Within r2SCAN shifted to the HSE06 gap, RbS2AtO8 (No. 12) is found to have a refractive index at 589 nm (nearly perpendicular to the bc plane) of 1.55, a refractive index at 589 nm (along b) of 1.82 and a refractive index at 589 nm (at 5° from c) of 1.86. Ag2TeS3 (No. 36) was studied in r2SCAN+rVV10 shifted to the HSE06 gap, where its refractive index at 589 nm (along a) equals 3.13, its refractive index at 589 nm (along b) equals 2.76 and its refractive index at 589 nm (along c) equals 2.95. Na3Ag3CdCl8 (R-3m) was studied in r2SCAN shifted to the HSE06 gap, where its refractive index at 589 nm (across c) equals 1.80 and its refractive index at 589 nm (along c) equals 1.81. Within r2SCAN shifted to the HSE06 gap with spin–orbit coupling, AcIrH4 (No. 15) is found to have a refractive index at 589 nm (at 36° from a) of 2.93, a refractive index at 589 nm (along b) of 3.11 and a refractive index at 589 nm (at 21° from c) of 4.10. C10H10AuCl5N2 (No. 72) was studied in r2SCAN+rVV10 shifted to the HSE06 gap, where its refractive index at 589 nm (along a) equals 1.88, its refractive index at 589 nm (along b) equals 2.18 and its refractive index at 589 nm (along c) equals 1.82. Within r2SCAN+rVV10 shifted to the HSE06 gap, CsMgAsS3 (No. 11) is found to have a refractive index at 589 nm (along c) of 2.34, a refractive index at 589 nm (perpendicular to the bc plane) of 2.82 and a refractive index at 589 nm (along b) of 3.17. La2SF4 (R-3m) was studied in r2SCAN shifted to the HSE06 gap, where its refractive index at 589 nm (across c) equals 1.98 and its refractive index at 589 nm (along c) equals 1.96. Within r2SCAN shifted to the HSE06 gap, RbVO2(HPO4) (No. 61) is found to have a refractive index at 589 nm (along a) of 1.94, a refractive index at 589 nm (along b) of 1.81 and a refractive index at 589 nm (along c) of 1.74.